DFT results

With r2SCAN, we obtain for ZrNbMo2N4 (P-3m1) a unit cell volume of 170.7 Å³ and a number of atoms in the cell of 16.
Calculations on Ac4IrCTeI (P3m1) with r2SCAN yield a unit cell volume (Z = 1) of 264.8 Å³.
With PBE, we obtain for rhombohedral YTm₃O₆ (R3, No. 146) a unit cell volume (hexagonal axes, Z = 3) of 426.3 Å³.
Calculations on MgZn3Zr4Rh4 (I4mm) with PBEsol yield a unit cell volume of 391.4 Å³, a number of formula units Z of 2 and a volume per atom of 16.31 Å³.